At the r²SCAN with HSE06 band edges level, V_O in YScO2Se in P21/m (Wyckoff 2e, x = 0.97, y = 0.25, z = 0.1) (remark: further charges may be stable) shows an ε(1+/2+) − Ev of 1.87 eV, an Ec − ε(1+/2+) of 1.38 eV, an ε(0/1+) − Ev of 2.22 eV and an Ec − ε(0/1+) of 1.02 eV.